formula; symmetry; expt.; theory; remark; result
CrAsO4; No. 14; -; r2SCAN+U+rVV10; -; "largest site-resolved magnetic moment 2.38 Bohr magnetons; spontaneous magnetization 0.00 T; E(lowest non-FM order) − E(FM) -14 meV per magnetic atom"
Be3CrO5H; No. 164; -; r2SCAN+rVV10; -; "largest site-resolved magnetic moment 2.30 Bohr magnetons; spontaneous magnetization 0.00 T; E(lowest non-FM order) − E(FM) -153 meV per magnetic atom"
namansilite (NaMnSi2O6); -; -; r2SCAN+rVV10; the magnetic order is undecided; "largest site-resolved magnetic moment 3.26 Bohr magnetons; spontaneous magnetization 0.44 T; E(lowest non-FM order) − E(FM) 0.0 meV per magnetic atom"
Ti3AuB4; No. 187; -; r²SCAN; the magnetic order is undecided; "largest site-resolved magnetic moment 0.07 Bohr magnetons; spontaneous magnetization 0.04 T; spin polarization ratio at the Fermi energy (absolute value) 3 %; E(lowest non-FM order) − E(FM) 0.0 meV per magnetic atom"
Th2SiN2; I4/mmm; -; r²SCAN; the magnetic order is undecided; "largest site-resolved magnetic moment 0.54 Bohr magnetons; spontaneous magnetization 0.00 T; spin polarization ratio at the Fermi energy (absolute value) 0.0 %; E(lowest non-FM order) − E(FM) -2 meV per magnetic atom"
BiCoO3; No. 54; BiCoO3 (tetragonal, P4mm): ordered moment 3.24 μB (for Co); r²SCAN; -; "largest site-resolved magnetic moment 2.66 Bohr magnetons; spontaneous magnetization 0.00 T; E(lowest non-FM order) − E(FM) -174.9 meV per magnetic atom"
MnGa2; No. 139; -; r2SCAN+rVV10; the magnetic order is undecided; "largest site-resolved magnetic moment 3.38 Bohr magnetons; spontaneous magnetization 0.26 T; spin polarization ratio at the Fermi energy (absolute value) 16 %; E(lowest non-FM order) − E(FM) -62 meV per magnetic atom"
NaTcO(AsO4); Pnma; -; r²SCAN; -; "largest site-resolved magnetic moment 1.48 Bohr magnetons; spontaneous magnetization 0.00 T; E(lowest non-FM order) − E(FM) -166 meV per magnetic atom"
Mn3ScN3; No. 63; -; r²SCAN; -; "largest site-resolved magnetic moment 3.58 Bohr magnetons; spontaneous magnetization 0.00 T; spin polarization ratio at the Fermi energy (absolute value) 0.0 %"
MnGe3Te4; No. 160; -; r2SCAN+rVV10; -; "largest site-resolved magnetic moment 4.44 Bohr magnetons; spontaneous magnetization 0.00 T; E(lowest non-FM order) − E(FM) -50 meV per magnetic atom"
NiRuF7; No. 74; -; r2SCAN+U; -; "largest site-resolved magnetic moment 1.71 Bohr magnetons; spontaneous magnetization 0.09 T; E(lowest non-FM order) − E(FM) -16 meV per magnetic atom"
Ca4FeO5; No. 166; -; r2SCAN+U+rVV10; the magnetic order is undecided; "largest site-resolved magnetic moment 3.55 Bohr magnetons; spontaneous magnetization 0.36 T; E(lowest non-FM order) − E(FM) 0.0 meV per magnetic atom"
RbCoO2; No. 122; -; r2SCAN+U; -; "largest site-resolved magnetic moment 2.73 Bohr magnetons; spontaneous magnetization 0.00 T; E(lowest non-FM order) − E(FM) -289 meV per magnetic atom"
CsFeMoBr6; C2; -; r2SCAN+U; -; "largest site-resolved magnetic moment 3.61 Bohr magnetons; spontaneous magnetization 0.00 T; E(lowest non-FM order) − E(FM) -1 meV per magnetic atom"
Co2(TeO3)Cl2; P21/m; -; r2SCAN+rVV10; -; "largest site-resolved magnetic moment 2.50 Bohr magnetons; spontaneous magnetization 0.00 T; E(lowest non-FM order) − E(FM) -19 meV per magnetic atom"
NaFe2As2; No. 139; -; r²SCAN; -; "largest site-resolved magnetic moment 2.88 Bohr magnetons; spontaneous magnetization 0.00 T; E(lowest non-FM order) − E(FM) -202 meV per magnetic atom"
Cs2AgCuCl5; No. 123; -; r²SCAN; -; "largest site-resolved magnetic moment 0.49 Bohr magnetons; spontaneous magnetization 0.00 T; spin polarization ratio at the Fermi energy (absolute value) 0.0 %; E(lowest non-FM order) − E(FM) -11.9 meV per magnetic atom"
CoPd; No. 62; CoPd (phase not stated): ordered moment 1.97 μB (for Co, neutron diffraction), saturation moment per atom 1.16 μB; PBE; -; "largest site-resolved magnetic moment 2.01 Bohr magnetons; spontaneous magnetization 0.99 T; spin polarization ratio at the Fermi energy (absolute value) 74 %; E(lowest non-FM order) − E(FM) 158 meV per magnetic atom"
CuNpO4; P21/c; -; r²SCAN; -; "largest site-resolved magnetic moment 0.99 Bohr magnetons; spontaneous magnetization 0.00 T; E(lowest non-FM order) − E(FM) -2 meV per magnetic atom"
FeSc2S4; No. 227; -; PBE; -; "largest site-resolved magnetic moment 3.14 Bohr magnetons; spontaneous magnetization 0.00 T; spin polarization ratio at the Fermi energy (absolute value) 0.0 %; E(lowest non-FM order) − E(FM) -7 meV per magnetic atom"
Fe3O5; No. 2; -; r2SCAN+U; -; "largest site-resolved magnetic moment 3.88 Bohr magnetons; spontaneous magnetization 0.57 T; spin polarization ratio at the Fermi energy (absolute value) 100 %; E(lowest non-FM order) − E(FM) -142.7 meV per magnetic atom"
Ba2MnI2F4; I4/mmm; -; r2SCAN+rVV10; -; "largest site-resolved magnetic moment 4.19 Bohr magnetons; spontaneous magnetization 0.00 T; E(lowest non-FM order) − E(FM) -17.9 meV per magnetic atom"
LiLa2FeO6; No. 148; -; r²SCAN; -; "largest site-resolved magnetic moment 2.37 Bohr magnetons; spontaneous magnetization 0.00 T; E(lowest non-FM order) − E(FM) -12.1 meV per magnetic atom"
BaSrCuO3; Imm2; -; r²SCAN; -; "largest site-resolved magnetic moment 0.43 Bohr magnetons; spontaneous magnetization 0.00 T"